* ZnIn2SnSb4 (I-42m): DFT (r2SCAN) frequency of the lowest Γ-point optical mode (negative values denote imaginary frequencies) 44.73 cm-1, average lattice thermal conductivity at 300 K 11.64 W/(m K), in-plane (⊥ c) lattice thermal conductivity at 300 K 11.58 W/(m K), lattice thermal conductivity κ_L along c at 300 K 11.75 W/(m K), Tr(κ_L)/3 at 300 K with zero isotopic mass variance 11.79 W/(m K)
* La6SnGe2 (Immm): DFT (r2SCAN) Curie transition temperature 102 K, T_MF 184 K, Weiss temperature 165 K, bandwidth of spin-wave excitations 597 meV
* BaSi7N10 (Pc): DFT (r2SCAN) bulk-to-shear modulus ratio 1.58, P-wave velocity V_P 9.40 km/s, sound velocity v_T (shear mode) 5.51 km/s, v_m 6.11 km/s, characteristic Debye temperature Θ 798 K, lower limit of lattice thermal conductivity 2.2 W/(m K)
* Sr2Au (Cmc21): DFT (r2SCAN) interband imaginary permittivity ε″ at 0.5 eV 42, interband imaginary permittivity ε″ at 0.75 eV 22, interband imaginary permittivity ε″ at 1 eV 26, interband imaginary permittivity ε″ at 1.25 eV 30, interband imaginary permittivity ε″ at 1.5 eV 19, interband imaginary permittivity ε″ at 2 eV 8.3
* TiVWMo (F-43m): DFT (r2SCAN) reflectance at a wavelength of 450 nm 53 %, reflectance at a wavelength of 550 nm 54 %, reflectance at a wavelength of 633 nm 54 %, reflectance at a wavelength of 650 nm 54 %
* Ti2MnCoIr2Al2 (P-4m2): DFT (r2SCAN) calculated E_gap 0.00 eV
* SrFeGaP (P4/nmm): r2SCAN + SOC MAE per unit volume 0.27 MJ/m³, magnetocrystalline energy 0.14 meV per magnetic atom
* MgTi4O8 (F-43m): r2SCAN+U EFG tensor eigenvalue V_zz for Mg -0.075 ×10²¹ V/m², quadrupole asymmetry parameter for magnesium 0.82, absolute value of the nuclear quadrupole coupling constant of magnesium 0.362 MHz, highest zero-field quadrupole resonance frequency of the Mg nuclei 0.099 MHz, EFG tensor eigenvalue V_zz for Ti 3.26 ×10²¹ V/m², quadrupole asymmetry parameter for titanium 0.27
* Fe6Ni5Rh (Cmmm): DFT (r2SCAN) (remark: metallic, and in good metals electrons carry most of the heat) bulk-to-shear modulus ratio 2.67, P-wave velocity V_P 5.77 km/s, sound velocity v_T (shear mode) 2.89 km/s, v_m 3.24 km/s, characteristic Debye temperature Θ 427 K, lower limit of lattice thermal conductivity 1.3 W/(m K)
* Ca2BrClF2 (P4mm): r2SCAN + SOC spin-orbit splitting energy Δ_0 of the valence band 0.38 eV, VB spin splitting 0.00 meV, spin splitting of the conduction band 0.00 meV
* CsRuAgH6 (Cm): DFT (r2SCAN) m_h* along a 1.5 m_0, hole effective mass along b 1.6 m_0
* KMgAsO4 (R-3): DFT (r2SCAN) heat of formation -2.16 eV per atom
* K2Ho2PaS6 (C2/m): r2SCAN+rVV10 volume 27.8 Å³ per atom
* Ba5As2 (C2/c): r2SCAN+rVV10 calculated E_gap 0.00 eV
* Mg7InGa5 (Imm2): DFT (r2SCAN) elastic constant C44 19.2 GPa, elastic constant C55 14.7 GPa, elastic constant C66 13.1 GPa
* ordered In0.5Al0.5S (I4/mcm): hybrid DFT (HSE06) HSE06 Fermi surface complexity factor for electrons 2, HSE06 electron effective mass along the lightest direction 0.06 m_0, largest principal electron effective mass (HSE06) 0.49 m_0, assured electron complexity factor (HSE06) 2, assured DOS mass m_d* for electrons from HSE06 0.23 m_0, HSE06 minimum same-k energy spacing from the lowest conduction band to the next near the conduction band minimum (up to 5 eV) 3.25 eV
* AlAsI4Br2 (P-1): r2SCAN+rVV10 volume 36.7 Å³ per atom
* PdAu4Be5 (P4/mmm): DFT (r2SCAN) volume 12.5 Å³ per atom
* Mg2Y3Al (P-3m1): DFT (r2SCAN) lattice constant a 5.273 Å, unit-cell parameter c 6.468 Å, volumetric mass density 3.650 g cm⁻³, ⟨d_NN⟩ 3.207 Å, avg. distance from Al to its 8 NNs 3.216 Å
* PdSn3 (Cmce): DFT (r2SCAN) unscreened free-carrier plasma energy ħω_p 4.46 eV, lowest of the three principal unscreened plasma energies 4.32 eV, lowest-energy plasmon 14.13 eV, localised surface plasmon Q factor (−ε_1/ε_2) for 633 nm light 0.41, solar absorptance α_s (opaque) 29 %, T_vis of a 10 nm film 12 %
* AgAl3As2Te2(114) (P-4m2), outermost layer AlAsTe, subsurface AgAl: r2SCAN+rVV10 energy separation of unfilled surface states below the conduction-band bottom 0.32 eV, mean of the two principal surface stresses (tension positive) 0.7 N/m
* Y5TaN6 (C2/m): DFT (r2SCAN) Y 4d PDOS per atom integrated over occupied states 1.6, barycentre of the filled part of the Y 4d band referenced to the Fermi energy -3.88 eV, Ta 5d PDOS per atom integrated over occupied states 2.8, barycentre of the filled part of the Ta 5d band referenced to the Fermi energy -4.65 eV, N 2p PDOS per atom integrated over occupied states 4.1, barycentre of the filled part of the N 2p band referenced to the Fermi energy -4.14 eV
* Zr4CSe5 (C2/m): DFT (r2SCAN) EFG tensor eigenvalue V_zz for C -0.73 ×10²¹ V/m², quadrupole asymmetry parameter for carbon 0.19
* MgCdO2 (R3m): DFT (r2SCAN) elastic constant C11 155 GPa, elastic constant C12 79.4 GPa, elastic constant C13 81.5 GPa, elastic constant C33 220 GPa, elastic constant C44 22.6 GPa, elastic constant C14 -15.2 GPa
* Fe2Rh3 (I4/mmm): DFT (r2SCAN) net magnetization 1.98 μB per atom
* YRh2Ga (R-3m): DFT (r2SCAN) unscreened free-carrier plasma energy ħω_p 2.92 eV, lowest of the three principal unscreened plasma energies 2.36 eV, lowest-energy plasmon 12.73 eV, localised surface plasmon Q factor (−ε_1/ε_2) for 633 nm light 0.19, solar absorptance α_s (opaque) 37 %, T_vis of a 10 nm film 20 %
* Y3MgPd2CuAl2 (Amm2): DFT (r2SCAN) worst-axis resistivity scaling figure of merit ρ_0 × λ 23.0 ×10⁻¹⁶ Ω m²
* Ti7WC8(100) (P4332): RPBE RPBE adsorption energy of H -0.22 eV
* CaBeSiO4 (Cm): hybrid DFT (HSE06) calculated direct band gap 6.22 eV, calculated band gap including spin-orbit coupling 6.08 eV
* Sr2MnCu3Ge4 (P-4m2): DFT (r2SCAN) logarithmic volume derivative of the magnetic moment 0.59, incompressibility K 75.0 GPa
* Sc2RuNi (Fm-3m): WC frequency of the lowest Γ-point optical mode (negative values denote imaginary frequencies) 161.3 cm-1
* ordered Mg2Zn0.5Hg0.5As2 (P3m1), 1/1 superlattice: PET-OMat-S (machine-learned potential) volume 21.4 Å³ per atom